Computed values

| compound | symmetry | theory | remark | result |
|---|---|---|---|---|
| Sr2NiF6 | P21/c | r2SCAN+U+rVV10 | the magnetic order is undecided | magnetic moment per formula unit 2.00 μB |
| CoPt5 | Cmmm | DFT (PBEsol) | - | magnetic moment 3.32 μB/formula unit |
| delafossite CoPtO$_2$ | - | r2SCAN+U | - | net moment 0.00 μB/formula unit |
| Rb₂KAlCl₆ | Fm3̄m, #225 | r2SCAN+rVV10 | - | total magnetic moment per formula unit 0.00 μB |
| Fe$_3$GaSn$_2$ | P6/mmm, No. 191 | r2SCAN meta-GGA | - | total spin moment 0.00 μB/formula unit |
| YbNi$_4$Zn | F$\bar{4}$3m, No. 216 | BEEF-vdW | doubtful; 4f moments left out; another spin order may be lower | M$_{tot}$ per f.u. 0.56 Bohr magnetons |
| FeRuSi$_2$ | P4/mmm, No. 123 | r2SCAN meta-GGA | - | total magnetic moment 0.00 μB/formula unit |
| ZrGeTe | P4/nmm, No. 129 | rev-vdW-DF2 | - | magnetic moment 0.00 μB per formula unit |
| TiMnPd$_6$ | P4/mmm, No. 123 | r2SCAN meta-GGA | other calculations of this phase find no net moment | total magnetic moment per formula unit 4.53 μB |
| AlPO$_4$ | I$\bar{4}$3d, No. 220 | r2SCAN+rVV10 | - | magnetic moment per formula unit 0.00 μB |
| PdSc2O4 | I4/mmm | r2SCAN meta-GGA | - | M$_{tot}$ 0.00 μB per formula unit |
| Ni2P2O7 | C2/m | r2SCAN+rVV10 | - | total magnetic moment 0.00 μB/formula unit |